DFT results

Sn₃Se₂Te [No. 71] by WC => unit-cell volume 344.5 Å³, number of formula units Z 2
CsK₂Cl₃ (cesium potassium chloride) [No. 71] by HSE06 => conventional cell volume (Z = 2) 432.2 Å³
La₂Pt₂Al intermetallic [No. 71] by HSE06 => cell volume V 230.1 Å³, number of atoms in the cell 10
LiAuSn intermetallic [No. 194] by PBE => cell volume V 119.7 Å³, number of atoms in the cell 6, volume per atom 19.95 Å³
Nb₄Co₅Ni₃ intermetallic [No. 6] by PBEsol => volume of the conventional unit cell (12 atoms) 147.4 Å³
Cs2KInBr2Cl2 [P2/m] by r2SCAN => volume of the conventional unit cell (8 atoms) 318.0 Å³
LaSi₂Al₂ [No. 139] by r2SCAN => unit-cell volume 192.5 Å³, number of formula units Z 2
half-Heusler lithium zinc antimonide by rSCAN => unit cell volume (Z = 4) 255.5 Å³
HfNb₄ intermetallic [No. 12] by r2SCAN => unit cell volume 187.7 Å³, number of atoms in the cell 10
Hf2GeSiO8 [C2] by MACE-MPA-0 (machine-learned potential) => conventional cell volume 526.6 Å³, number of formula units Z 2
Na₂MnI₂Br₂ [No. 65] by r2SCAN+U => unit-cell volume 443.0 Å³, number of atoms in the cell 14, volume per atom 31.64 Å³
Cu₂RuO₅ (copper ruthenium oxide) [No. 99] by r2SCAN+rVV10 => volume of the conventional unit cell 140.6 Å³, number of atoms in the cell 8, volume per atom 17.57 Å³